Crystal & Space group & Method & Formation energy [eV per atom] \\
\hline
Al5BiP4 & Pmm2 & r²SCAN+rVV10 & -0.5 \\